Calculated properties

Li7Ca2CuN4 (space group Imm2) by DFT-r2SCAN → m*_DOS (electrons) 0.84 m_0, electron effective density of states (Nc) at 300 K 1.9e+19 cm^-3, CB1–CB2 separation 0.48 eV, effective mass of holes 1.5 m_0, valence-band density-of-states effective mass 3.0 m_0, valence-band effective DOS at 300 K 1.3e+20 cm^-3
RbBiMnI6 (space group P312) by r2SCAN+U+rVV10 → m*_DOS (electrons) 1.9 m_0, electron effective density of states (Nc) at 300 K 6.5e+19 cm^-3, splitting between the lowest CB and the next like-spin CB 0.01 eV, effective mass of holes 10 m_0, valence-band density-of-states effective mass 11 m_0, valence-band effective DOS at 300 K 9.4e+20 cm^-3
LTA-type zeolite SiO2 by DFT-r2SCAN → m*_DOS (electrons) 0.77 m_0, electron effective density of states (Nc) at 300 K 1.7e+19 cm^-3, CB1–CB2 separation 0.63 eV, valence-band density-of-states effective mass 23 m_0, valence-band effective DOS at 300 K 2.8e+21 cm^-3, energy separation between the two highest valence bands 0.00 eV
Cs2RbUCl6 (space group Pmmn) by r2SCAN+U → m*_DOS (electrons) 0.37 m_0, electron effective density of states (Nc) at 300 K 5.6e+18 cm^-3, splitting between the lowest CB and the next like-spin CB 0.25 eV, energy separation to the opposite-spin conduction band minimum 0.04 eV, valence-band density-of-states effective mass 26 m_0, valence-band effective DOS at 300 K 3.3e+21 cm^-3
C12H12N4S2 (space group P21/c) by r2SCAN+rVV10 → m*_DOS (electrons) 2.8 m_0, electron effective density of states (Nc) at 300 K 1.2e+20 cm^-3, CB1–CB2 separation 0.00 eV, effective mass of holes 3.3 m_0, valence-band density-of-states effective mass 4.6 m_0, valence-band effective DOS at 300 K 2.5e+20 cm^-3
Cs2Ac2US6 (space group C2/m) by r2SCAN+rVV10 → m*_DOS (electrons) 9.3 m_0, electron effective density of states (Nc) at 300 K 7.1e+20 cm^-3, splitting between the lowest CB and the next like-spin CB 0.00 eV, energy separation to the opposite-spin conduction band minimum 0.74 eV, effective mass of holes 8.4 m_0, valence-band density-of-states effective mass 7.3 m_0
Rb3NaCu2F9 (space group P-3m1) by DFT-r2SCAN → m*_DOS (electrons) 13 m_0, electron effective density of states (Nc) at 300 K 1.2e+21 cm^-3, splitting between the lowest CB and the next like-spin CB 0.00 eV, effective mass of holes 22 m_0, valence-band density-of-states effective mass 13 m_0, valence-band effective DOS at 300 K 1.1e+21 cm^-3
Li4VN3 (space group Ibca) by DFT-r2SCAN → m*_DOS (electrons) 1.8 m_0, electron effective density of states (Nc) at 300 K 6e+19 cm^-3, CB1–CB2 separation 0.12 eV, effective mass of holes 2.8 m_0, valence-band density-of-states effective mass 4.2 m_0, valence-band effective DOS at 300 K 2.2e+20 cm^-3
La2MnFeO6 (space group P-1) by r2SCAN+U → m*_DOS (electrons) 1.5 m_0, electron effective density of states (Nc) at 300 K 4.5e+19 cm^-3, splitting between the lowest CB and the next like-spin CB 1.15 eV, energy separation to the opposite-spin conduction band minimum 1.05 eV, effective mass of holes 5.5 m_0, valence-band density-of-states effective mass 4.6 m_0
GdBiO2Br2 (space group P4mm) by r2SCAN+rVV10 → m*_DOS (electrons) 0.30 m_0, electron effective density of states (Nc) at 300 K 4.2e+18 cm^-3, splitting between the lowest CB and the next like-spin CB 1.01 eV, effective mass of holes 1.7 m_0, valence-band density-of-states effective mass 5.5 m_0, valence-band effective DOS at 300 K 3.2e+20 cm^-3
K2NaSbSe4 (space group I-42m) by r2SCAN+rVV10 → m*_DOS (electrons) 0.66 m_0, electron effective density of states (Nc) at 300 K 1.3e+19 cm^-3, CB1–CB2 separation 1.99 eV, effective mass of holes 1.5 m_0, valence-band density-of-states effective mass 2.2 m_0, valence-band effective DOS at 300 K 8.4e+19 cm^-3
C10H15NO2 (space group P-1) by r2SCAN+rVV10 → m*_DOS (electrons) 13 m_0, electron effective density of states (Nc) at 300 K 1.2e+21 cm^-3, CB1–CB2 separation 0.00 eV, effective mass of holes 6.8 m_0, valence-band density-of-states effective mass 6.9 m_0, valence-band effective DOS at 300 K 4.6e+20 cm^-3
olivine-type Ca2GeO4 by DFT-r2SCAN → m*_DOS (electrons) 0.47 m_0, electron effective density of states (Nc) at 300 K 8.1e+18 cm^-3, CB1–CB2 separation 1.19 eV, effective mass of holes 5.0 m_0, valence-band density-of-states effective mass 7.9 m_0, valence-band effective DOS at 300 K 5.5e+20 cm^-3
Li2Ca2Si2O7 (space group P6122) by DFT-r2SCAN → m*_DOS (electrons) 0.55 m_0, electron effective density of states (Nc) at 300 K 1e+19 cm^-3, CB1–CB2 separation 0.00 eV, effective mass of holes 10 m_0, valence-band density-of-states effective mass 15 m_0, valence-band effective DOS at 300 K 1.5e+21 cm^-3
Tl2RuBr2Cl4 (space group C2/m) by r2SCAN+rVV10 → m*_DOS (electrons) 2.4 m_0, electron effective density of states (Nc) at 300 K 9.4e+19 cm^-3, splitting between the lowest CB and the next like-spin CB 0.08 eV, effective mass of holes 2.7 m_0, valence-band density-of-states effective mass 3.9 m_0, valence-band effective DOS at 300 K 1.9e+20 cm^-3
CaAgP (space group Pnma) by DFT-r2SCAN → m*_DOS (electrons) 0.37 m_0, electron effective density of states (Nc) at 300 K 5.6e+18 cm^-3, CB1–CB2 separation 0.23 eV, effective mass of holes 0.23 m_0, valence-band density-of-states effective mass 0.31 m_0, valence-band effective DOS at 300 K 4.3e+18 cm^-3
Cu2Mn3Ti(PO4)6 (space group P1) by r2SCAN+U → m*_DOS (electrons) 5.8 m_0, electron effective density of states (Nc) at 300 K 3.5e+20 cm^-3, splitting between the lowest CB and the next like-spin CB 0.41 eV, energy separation to the opposite-spin conduction band minimum 1.76 eV, effective mass of holes 8.1 m_0, valence-band density-of-states effective mass 5.7 m_0
Sr3CaBr8 (space group R-3m) by r2SCAN+rVV10 → m*_DOS (electrons) 0.48 m_0, electron effective density of states (Nc) at 300 K 8.4e+18 cm^-3, CB1–CB2 separation 0.20 eV, effective mass of holes 1.2 m_0, valence-band density-of-states effective mass 1.2 m_0, valence-band effective DOS at 300 K 3.4e+19 cm^-3
K2BeTe2 (space group Ibam) by r2SCAN+rVV10 → m*_DOS (electrons) 1.2 m_0, electron effective density of states (Nc) at 300 K 3.3e+19 cm^-3, CB1–CB2 separation 0.61 eV, effective mass of holes 2.0 m_0, valence-band density-of-states effective mass 3.9 m_0, valence-band effective DOS at 300 K 2e+20 cm^-3
CsMgSb (space group P4/nmm) by r2SCAN+rVV10 → m*_DOS (electrons) 0.39 m_0, electron effective density of states (Nc) at 300 K 6.2e+18 cm^-3, CB1–CB2 separation 0.68 eV, effective mass of holes 0.62 m_0, valence-band density-of-states effective mass 1.6 m_0, valence-band effective DOS at 300 K 5.2e+19 cm^-3
SeI3 (space group C2/m) by r2SCAN+rVV10 → m*_DOS (electrons) 1.6 m_0, electron effective density of states (Nc) at 300 K 5.3e+19 cm^-3, CB1–CB2 separation 0.20 eV, effective mass of holes 0.47 m_0, valence-band density-of-states effective mass 1.7 m_0, valence-band effective DOS at 300 K 5.7e+19 cm^-3